Simulation summary

cubic Ir2CuSi in Fm-3m was studied in r2SCAN, where its minimum Ir–Cu interatomic distance equals 2.55 Å and its minimum Ir–Si interatomic distance equals 2.55 Å. Sc2FeCu in Fm-3m was studied in r2SCAN, where its minimum Sc–Cu interatomic distance equals 2.77 Å and its minimum Sc–Fe interatomic distance equals 2.77 Å.